DFT results

1. CrSe (P42/mmc): r2SCAN meta-GGA ρ_calc 4.56 g cm⁻³, cohesive energy per atom 3.58 eV/atom; vs observed: CrSe (P63/mmc): density = 6.1 g/cm³
2. HfOS (P2₁3, No. 198): r2SCAN meta-GGA ρ_calc 8.21 g cm⁻³, formation energy ΔE_cp relative to the most competing phases -4 meV/atom, cohesive energy per atom 6.86 eV/atom
3. Pd₇PtIn₂Al₂ (Pm, No. 6): r²SCAN+rVV10 ρ_calc 11.03 g cm⁻³, formation energy ΔE_cp relative to the most competing phases 38 meV/atom, cohesive energy per atom 4.85 eV/atom, DOS(E_F) 0.42 per eV per atom
4. BaW2O7 (C2/c): r2SCAN meta-GGA ρ_calc 7.57 g cm⁻³, formation energy ΔE_cp relative to the most competing phases 38 meV/atom, cohesive energy per atom 6.38 eV/atom
5. BiReO4 (Cmcm): r2SCAN meta-GGA ρ_calc 9.57 g cm⁻³, formation energy ΔE_cp relative to the most competing phases 3 meV/atom, cohesive energy per atom 5.11 eV/atom, DOS(E_F) 0.17 per eV per atom
6. La₂AlSe₅ (Cm, No. 8): r²SCAN+rVV10 ρ_calc 5.35 g cm⁻³, formation energy ΔE_cp relative to the most competing phases 19 meV/atom, cohesive energy per atom 5.02 eV/atom
7. PtTeF₂ (P2₁/m, No. 11): r²SCAN+rVV10 ρ_calc 8.736 g cm⁻³, mean nearest-neighbour distance 2.163 Å, unit-cell parameter a 5.854 Å, lattice parameter b 3.591 Å, unit cell dimension c 7.016 Å, conventional unit cell angle β 111.6 degrees
8. Rh₂FeGa (I4/mmm, No. 139): r2SCAN meta-GGA ρ_calc 10.25 g cm⁻³, formation energy ΔE_cp relative to the most competing phases -30 meV/atom, cohesive energy per atom 5.15 eV/atom, DOS(E_F) 0.49 per eV per atom
9. ZrTi15O32 (P-4m2): r²SCANh ρ_calc 3.98 g cm⁻³, formation energy ΔE_cp relative to the most competing phases 11 meV/atom
10. V2ReCo (P4/mmm): r2SCAN meta-GGA ρ_calc 11.09 g cm⁻³, formation energy ΔE_cp relative to the most competing phases 25 meV/atom, cohesive energy per atom 5.68 eV/atom, DOS(E_F) 0.57 per eV per atom
11. Y₃InAs₂Te₂ (R3̄m, No. 166): r2SCAN meta-GGA ρ_calc 5.61 g cm⁻³, formation energy ΔE_cp relative to the most competing phases 44 meV/atom, cohesive energy per atom 4.58 eV/atom, DOS(E_F) 0.11 per eV per atom
12. a-As₀.₃₂Te₀.₂₉Se₀.₃₉: r²SCAN+rVV10 (remark: a learned potential made the glass) density d 4.88 g cm⁻³
13. a-Hf₀.₈₅W₀.₁₅O₂.₁₅: r²SCAN+rVV10 (remark: a learned potential made the glass) volumetric mass density 8.770 g cm⁻³, Young's modulus (Y) 119.080 GPa, average coordination number of the cations 6.183, bond length (mean) 2.069 Å, E_form -3.423 eV/atom
14. Y₃ZnN (Pm3̄m, No. 221): r2SCAN meta-GGA ρ_calc 5.314 g cm⁻³, mean nearest-neighbour distance 2.580 Å, unit-cell parameter a 4.765 Å, mean interatomic distance between yttrium and its 2 nearest neighbouring atoms 2.382 Å
15. Fe₀.₆₂Ga₀.₀₅B₀.₃₃ metallic glass: r2SCAN meta-GGA (remark: a learned potential made the glass) volumetric mass density 7.099 g cm⁻³, average coordination number Z 11.8, bond length (mean) 2.387 Å, E_form -0.030 eV/atom
16. CsCl-type RhAl: r2SCAN meta-GGA ρ_calc 8.170 g cm⁻³, mean nearest-neighbour distance 2.579 Å, unit-cell parameter a 2.978 Å, mean interatomic distance between aluminum and its 8 nearest neighbouring atoms 2.579 Å; vs observed: density = 8.1 g/cm³ (X-ray), a = 2.98 Å (CsCl type)
17. amorphous Si69Al18Sc13 oxynitride with 34% N: a learned potential volumetric mass density 2.815 g cm⁻³, number of atoms per unit volume 80.546 atoms/nm³, average coordination number of the cations 4.240
18. Tl₅Pb₂Cd₆Te₅F₁₁ (P4̄m2, No. 115), spin-unpolarized: r²SCAN+rVV10 ρ_calc 7.06 g cm⁻³, cohesive energy per atom 3.23 eV/atom
19. ScRh₃Sn₂ (P3̄m1, No. 164): r2SCAN meta-GGA ρ_calc 9.79 g cm⁻³, formation energy ΔE_cp relative to the most competing phases 60 meV/atom, cohesive energy per atom 5.21 eV/atom, DOS(E_F) 0.63 per eV per atom
20. MgRh₂S₄ (Fd3̄m, No. 227): r2SCAN meta-GGA ρ_calc 4.609 g cm⁻³, mean nearest-neighbour distance 2.393 Å, unit-cell parameter a 10.11 Å, ⟨d_NN⟩ (Mg site, 4-fold coordination) 2.456 Å
21. KLiMn5Cu2As5 (P4/nmm): r2SCAN meta-GGA ρ_calc 5.09 g cm⁻³, formation energy ΔE_cp relative to the most competing phases 35 meV/atom, cohesive energy per atom 3.37 eV/atom, DOS(E_F) 0.21 per eV per atom
22. LiGaS2 (I-42d): DFT (PBEsol) ρ_calc 2.967 g cm⁻³, unit cell dimension c 10.22 Å, ⟨d_NN⟩ (Li site, 4-fold coordination) 2.409 Å; vs observed: LiGaS2 (Pna21): density = 2.94 g/cm³ (calculated X-ray density)
23. FeV₂S₄ (C2/m, No. 12): r2SCAN meta-GGA ρ_calc 4.08 g cm⁻³, formation energy ΔE_cp relative to the most competing phases 26 meV/atom, cohesive energy per atom 4.72 eV/atom, DOS(E_F) 0.12 per eV per atom
24. La2GeSi3 (Pmm2): r2SCAN meta-GGA ρ_calc 5.38 g cm⁻³